First-principles data

Ir12Ba7CsO38 (R3) by r2SCAN => cell volume (hexagonal axes) 2539 Å³, number of atoms in the cell 174, volume per atom 14.59 Å³
LiCu7O4 (C2/m) by PBEsol => conventional cell volume 298.0 Å³, number of atoms in the cell 24
KBeSb (P63/mmc) by PET-OMAD-S+D3(BJ) (machine-learned potential) => unit cell volume 151.8 Å³, number of atoms in the cell 6
Al2PAs (R-3m) by MACE-MPA-0 (machine-learned potential) => unit cell volume (hexagonal axes) 206.5 Å³, number of formula units Z 3
VTaN2 (P-6) by r2SCAN => unit cell volume (Z = 3) 125.4 Å³
Cu3Nb4 (P6/mmm) by MACE-MPA-0 (machine-learned potential) => volume of the conventional unit cell 108.2 Å³, number of formula units Z 1
indium monoarsenide (P42/mnm) by r2SCAN+rVV10 => unit cell volume (Z = 4) 237.1 Å³
Ti3HfO8 (I-42m) by PET-MAD-S 1.6 (machine-learned potential) => unit cell volume 245.1 Å³, number of formula units Z 2
Zn2Be2CdSe5 (R3m) by PBEsol => unit cell volume (hexagonal axes) 634.6 Å³, number of atoms in the cell 30
Ag4Rb2KCsTe4 (I4mm) by PBEsol => unit cell volume (24 atoms) 757.5 Å³, volume per atom 31.56 Å³
gadolinium hexaboride (Pm-3m) by r2SCAN => conventional cell volume (Z = 1) 68.96 Å³, volume per atom 9.851 Å³
ordered Sn0.25Ge0.75 (Pmm2) by PET-OMat-S (machine-learned potential) => volume of the unit cell (8 atoms) 215.7 Å³